| Formula | Space group | Case | Functional | Remark | Result |
|---|---|---|---|---|---|
| monoclinic ordered In0.75Al0.25As | Cm, #8 | neutral In vacancy (site 2 of 6), 48-site supercell | r2SCAN+D3(BJ) | doubtful: the moment doesn't fit the electron count, so bands are partly filled on this k-mesh | total spin moment m_s of the cell 0.651 μ_B; maximum site-projected spin moment 0.136 μ_B |
| monoclinic Cu-Zn-Ga compound Cu6ZnGa2 | C2/m, #12 | - | r2SCAN | - | real part of the dielectric function at 633 nm -11; imaginary dielectric function ε_2(633 nm) 11 |
| triclinic ordered PbS0.75Se0.25 | P-1, #2 | neutral Se-on-S antisite defect (site 2 of 4), 32-atom cell, μ_i = μ_i(pure element) | PBEsol | - | E_form 0.09 eV |
| triclinic Bi3As5O12 | P1, #1 | - | r2SCAN | - | optical dielectric constant calculated with r2SCAN 4.59 |